First-principles data

We ran GGA-PBEsol on La3Ni2 in No. 148 and found that its volume of the conventional unit cell (hexagonal axes, Z = 9) is 1082 Å³.
We ran r²SCAN on MgTi4C2S in P63/mmc and found that its volume of the conventional unit cell is 223.5 Å³, its number of atoms in the cell is 16 and its volume per atom is 13.97 Å³.
When CsScSiS4 in P21/m is calculated with r2SCAN+rVV10, the volume of the conventional unit cell (Z = 2) is 351.3 Å³.
We ran PET-OMat-S (machine-learned potential) on CoP in No. 225 and found that its volume of the conventional unit cell (8 atoms) is 98.84 Å³.
We ran r²SCAN on Li4ZrS4 in C2/m and found that its volume of the conventional unit cell is 346.3 Å³ and its number of formula units Z is 2.
We ran r²SCAN on MgPdC in No. 1 and found that its volume of the conventional unit cell (Z = 24) is 969.1 Å³.
We ran GGA-PBEsol on Ba2SrCaSe3S in No. 6 and found that its volume of the conventional unit cell (8 atoms) is 242.8 Å³ and its volume per atom is 30.35 Å³.
We ran PET-MAD-S 1.6 (machine-learned potential) on Rb2CdHgSb2 in No. 187 and found that its volume of the conventional unit cell (6 atoms) is 221.5 Å³.